Computed values

## MnTiVO4 (Cm, No. 8)
WC results
density of states within about 0.2 eV of the Fermi energy: 0.283 states/eV per atom
spin polarization P close to the Fermi level: -40.74 %
maximum atom-resolved spin moment: 4.244 μB

## Li4FePo3O12 (P2, No. 3)
DFT-r2SCAN results
Fe 3d PDOS per atom integrated over occupied states: 5.7
iron 3d band centre (filled states only, valence band top at zero): -4.17 eV
Po 6p PDOS per atom integrated over occupied states: 1.4
polonium 6p band centre (filled states only, valence band top at zero): -5.39 eV
O 2p PDOS per atom integrated over occupied states: 5.0
oxygen 2p band centre (filled states only, valence band top at zero): -2.86 eV

## RhSbTe (P213, No. 198)
r2SCAN+rVV10 results
total magnetic moment per atom: 0.00 μB/atom

## SrCaIrSi (R3m, No. 160)
r2SCAN+rVV10 results
imaginary part of the dielectric constant due to interband transitions at 0.5 eV: 49
imaginary part of the dielectric constant due to interband transitions at 0.75 eV: 22
imaginary part of the dielectric constant due to interband transitions at 1 eV: 9.9
imaginary part of the dielectric constant due to interband transitions at 1.25 eV: 7.0
imaginary part of the dielectric constant due to interband transitions at 1.5 eV: 6.8
imaginary part of the dielectric constant due to interband transitions at 2 eV: 8.6